Calculated properties

Compound  Space group  Functional  Vibrational free energy F_vib at T = 50 K [meV atom⁻¹]  Vibrational free energy F_vib at T = 100 K [meV atom⁻¹]  Vibrational free energy F_vib at T = 200 K [meV atom⁻¹]  Vibrational free energy F_vib at T = 298 K [meV atom⁻¹]  Vibrational free energy F_vib at T = 600 K [meV atom⁻¹]  Vibrational free energy F_vib at T = 1000 K [meV atom⁻¹]
cubic intermetallic WMo3  Fm-3m, cubic  r²SCAN  35  33  18  -7  -127  -345
tetragonal AcPaS4 (actinium protactinium sulfide)  P4/mmm, tetragonal  r2SCAN+rVV10  33  29  10  -20  -153  -388
rhombohedral ScIn2CrO6 (scandium indium chromium oxide)  R3, rhombohedral  r2SCAN+U  66  65  57  43  -39  -204
Ba2LaRuO6  R-3  r²SCAN  50  47  32  8  -104  -309
orthorhombic PrInO3 (praseodymium indium oxide)  Pnma, orthorhombic  r²SCAN  54  52  41  21  -79  -268
tetragonal LaCuOSe  P4/nmm, tetragonal  r²SCAN  33  28  7  -24  -162  -404
triclinic ZnV2O2F8  P-1, triclinic  r2SCAN+rVV10  63  61  49  29  -68  -252
tetragonal Cs3LaI6 (cesium lanthanum iodide)  P42/m, tetragonal  r2SCAN+rVV10  7  -6  -50  -106  -323  -670
monoclinic Ba2MgSi2O7  C2/c, monoclinic  r²SCAN  77  75  65  48  -38  -206
CoSbAsO6  P-31c  r2SCAN+U  77  76  70  56  -18  -170
monoclinic Ag2Ga2TeSe3  C2, monoclinic  r2SCAN+rVV10  23  16  -11  -49  -210  -483
poitevinite (CuSO4·H2O)  -  r²SCAN  140  139  131  119  52  -83